First-principles data

Task: estimate the r²SCAN+rVV10 result for CdBeTe<sub>2</sub> (space group Cm, #8).
Answer: electron effective mass at 2° from the c axis 0.19 mₑ, electron effective mass along b 0.36 mₑ and m<sub>e</sub>* (2° from a*) 0.75 mₑ

Q: What does r²SCAN+U give for CrTaNbO<sub>6</sub> (space group P4<sub>2</sub>nm, #102)?
A: The in-plane electron effective mass m*<sub>ab</sub> is 1.3 mₑ and the m<sub>e</sub>*[001] is 33 mₑ.

Q: What does r²SCAN+rVV10 give for KBiCdCl<sub>6</sub> (space group P-31c, #163)?
A: The in-plane electron effective mass m*<sub>ab</sub> is 1.0 mₑ and the m<sub>e</sub>*[001] is 6.2 mₑ.

Task: estimate the DFT-r2SCAN result for SbP<sub>2</sub>O<sub>7</sub> (space group Pna2<sub>1</sub>, #33).
Answer: electron m* (∥ a) 1.4 mₑ, electron effective mass along b 1.4 mₑ and m<sub>e</sub>*[001] 2.1 mₑ

Q: What does DFT-r2SCAN give for Sr<sub>2</sub>Sb<sub>2</sub>O<sub>2</sub>S<sub>3</sub> (space group C2/m, #12)?
A: The electron effective mass along b is 0.19 mₑ, the conduction-band effective mass at 10° from [101] is 0.64 mₑ and the conduction-band effective mass at 11° from [10−1] is 4.1 mₑ.

Q: What does r²SCAN+rVV10 give for C<sub>10</sub>H<sub>16</sub>Cl<sub>2</sub>N<sub>2</sub>O<sub>4</sub> (space group P2<sub>1</sub>/c, #14)?
A: The electron effective mass m<sub>e</sub>* at 10° from the (001) normal is 47 mₑ.

Q: What does DFT-r2SCAN give for Na<sub>2</sub>LiAgCl<sub>4</sub> (space group Imma, #74)?
A: The electron effective mass along b is 0.41 mₑ, the electron m* (∥ a) is 0.41 mₑ and the m<sub>e</sub>*[001] is 0.42 mₑ.

Q: What does r²SCAN+rVV10 give for K2Cu2HgCl6 (space group C2/m)?
A: The electron effective mass along b is 0.35 mₑ, the electron effective mass perpendicular to the ab plane is 0.47 mₑ and the electron m* (∥ a) is 1.3 mₑ.

Task: estimate the DFT-r2SCAN result for stannite-type Cu<sub>2</sub>FeGeSe<sub>4</sub>.
Answer: in-plane electron effective mass m*<sub>ab</sub> 1.0 mₑ and m<sub>e</sub>*[001] 8.1 mₑ

Q: What does DFT-r2SCAN give for Sr<sub>3</sub>ZnNb<sub>2</sub>O<sub>9</sub> (strontium zinc niobate) (space group P-3m1, #164)?
A: The in-plane electron effective mass m*<sub>ab</sub> is 0.84 mₑ and the m<sub>e</sub>*[001] is 1.4 mₑ.

Task: estimate the r²SCAN+rVV10 result for KAlBr<sub>6</sub> (space group P1, #1).
Answer: conduction-band effective mass at 22° from [101] 1.4 mₑ and effective mass of electrons (10° from the normal to the a–c plane) 17 mₑ

Q: What does r²SCAN+U give for MnTiGeO6 (space group P4_2nm, #102)?
A: The in-plane electron effective mass m*<sub>ab</sub> is 0.55 mₑ and the m<sub>e</sub>*[001] is 1.6 mₑ.